erbium nickel gallium silicide Er3Ni2Ga2Si2 in Amm2, no. 38 by r²SCAN -> crystal density 8.63 g cm⁻³, decomposition energy (negative if stable) 74 meV atom⁻¹, DOS(E_F) 0.30 per eV per atom
Y2CI in P6_3/mmc, no. 194 by PBE -> crystal density 5.79 g cm⁻³, decomposition energy (negative if stable) -42 meV atom⁻¹, atomization energy per atom 5.17 eV/atom, DOS(E_F) 0.58 per eV per atom
yttrium tribromide (YBr3) in P6_3/mmc, no. 194 by HSE06 -> calculated electronic band gap 3.82 eV
Mg2H2O3 in P-3m1, sheet, 1 layer by PBE+D3(BJ) -> energy of cleavage 0.56 J/m2
magnesium silicon nitride (MgSiN2) in Pmc2_1, no. 26 by r²SCAN -> crystal density 3.16 g cm⁻³, atomization energy per atom 5.29 eV/atom; vs lab value: MgSiN2 (Pna21): density 3.12 g/cm³ (X-ray density, X-ray powder diffraction)
ZrSiC2 in P3m1, +2.4% uniaxial strain along [11-20] by r²SCAN -> cell volume per atom 13.5 Å³ per atom
potassium vanadium trioxide (KVO3) in P4mm, no. 99 by r²SCAN -> high-frequency dielectric constant ε_∞ 6.31
mercury zinc telluride HgZn3Te4 in Cm, no. 8 by PBEsol -> reciprocal of the direction-averaged inverse hole effective mass 0.151 m0